- C3H8CaNO7P [P2_1]: r2SCAN+rVV10 hole mass (at 9° from the normal to the ab plane) 4.1 m_e, hole mass (at 9° from a) 16 m_e
- Cs3AcV2O8 [P-3m1]: r2SCAN hole mass (in the ab plane) 8.7 m_e, hole mass (along c) 9.1 m_e
- NiP2TeO8 [P-1]: r2SCAN+U hole mass (at 22° from [111]) 2.2 m_e, hole mass (at 26° from [1−10]) 2.8 m_e, hole mass (at 13° from [10−1]) 6.2 m_e
- K4Mo3O7(O2)4·2H2O [P-1]: r2SCAN hole mass (along a) 7.5 m_e
- Rb3AgMg2Cl8 [P-3m1]: r2SCAN+rVV10 hole mass (in the ab plane) 5.5 m_e
- C16H16 [P21/c]: r2SCAN+rVV10 hole mass (along a) 0.84 m_e, hole mass (along b) 5.4 m_e, hole mass (normal to the ab plane) 12 m_e
- RbInI3 [P-1]: r2SCAN+rVV10 hole mass (at 25° from the normal to the bc plane) 0.70 m_e, hole mass (at 6° from [1−1−1]) 3.8 m_e, hole mass (at 17° from [01−1]) 10 m_e
- Cs3Ce2YS6 [C2/m]: r2SCAN+rVV10 hole mass (along b) 40 m_e, hole mass (along a) 40 m_e
- FrRu(SO4)2 [C2/m]: r2SCAN hole mass (along a) 4.2 m_e, hole mass (along b) 5.8 m_e
- LiTaSe3 [C2]: r2SCAN hole mass (along b) 0.69 m_e, hole mass (at 27° from [101]) 1.2 m_e, hole mass (at 12° from [10−1]) 1.9 m_e
- C22H19NOSe [P1]: r2SCAN+rVV10 hole mass (at 4° from a) 6.6 m_e, hole mass (at 13° from c) 17 m_e
- CsLiTlCl3 [P2_1/m]: r2SCAN+rVV10 hole mass (along b) 4.7 m_e, hole mass (at 15° from [101]) 5.3 m_e, hole mass (at 17° from [10−1]) 27 m_e
- CaCm2Te4 [P2/m]: r2SCAN+rVV10 hole mass (at 18° from the normal to the ab plane) 0.72 m_e, hole mass (at 18° from a) 1.0 m_e, hole mass (along b) 1.1 m_e
- Gd2O2(SeO4) [I-42m]: r2SCAN hole mass (in the ab plane) 1.6 m_e
- Ag2Zr3OF12 [R-3m]: r2SCAN hole mass (in the ab plane) 22 m_e
- Na3RuH7 [P4_2/mnm]: r2SCAN hole mass (in the ab plane) 26 m_e, hole mass (along c) 48 m_e
- Rb2Cd3Cl8 [C2/m]: r2SCAN+rVV10 hole mass (along b) 7.8 m_e, hole mass (along c) 12 m_e
- K3AgF7 [Cm]: r2SCAN hole mass (along b) 25 m_e, hole mass (at 9° from a) 38 m_e
- Tl2PdI2Br4 [C2/m]: r2SCAN+rVV10 hole mass (at 11° from the normal to the ab plane) 0.99 m_e, hole mass (along b) 1.3 m_e, hole mass (at 11° from a) 2.0 m_e
- K3Au3Bi2 [R-3m]: r2SCAN+rVV10 hole mass (in the ab plane) 0.57 m_e, hole mass (along c) 0.42 m_e
- Na3AuS2 [R-3c]: r2SCAN hole mass (in the ab plane) 2.5 m_e, hole mass (along c) 0.91 m_e
- NaAgSe [Pnma]: r2SCAN hole mass (along b) 0.22 m_e, hole mass (along c) 1.6 m_e, hole mass (along a) 3.8 m_e
- KReF6 [R-3m]: r2SCAN hole mass (in the ab plane) 17 m_e, hole mass (along c) 27 m_e
- TlH2AsO4 [I-42d]: r2SCAN hole mass (in the ab plane) 3.5 m_e, hole mass (along c) 3.9 m_e
- Li6USe6 [R-3m]: r2SCAN+rVV10 hole mass (in the ab plane) 0.65 m_e, hole mass (along c) 1.1 m_e
- As2P [P1]: r2SCAN hole mass (at 17° from the normal to the ab plane) 0.33 m_e, hole mass (at 18° from b) 0.92 m_e, hole mass (at 17° from a) 1.1 m_e
- BiHg4S2Cl5 [P2_1]: r2SCAN+rVV10 hole mass (normal to the ab plane) 1.1 m_e, hole mass (along b) 3.0 m_e, hole mass (along a) 3.0 m_e
- PrZr2F11 [Ibam]: r2SCAN hole mass (along b) 7.7 m_e, hole mass (along a) 12 m_e, hole mass (along c) 15 m_e
- Ga2SbP [P-4m2]: r2SCAN+rVV10 hole mass (in the ab plane) 0.23 m_e, hole mass (along c) 0.36 m_e
- AgBi(SeO4)2 [I-4]: r2SCAN hole mass (in the ab plane) 2.5 m_e, hole mass (along c) 27 m_e
- Na3InCr2Se6 [C2/m]: r2SCAN hole mass (along b) 1.0 m_e, hole mass (at 6° from a) 1.2 m_e, hole mass (at 6° from the normal to the ab plane) 4.0 m_e
- Ba2VO(PO4)2 [C2/c]: r2SCAN+U hole mass (at 2° from c) 7.7 m_e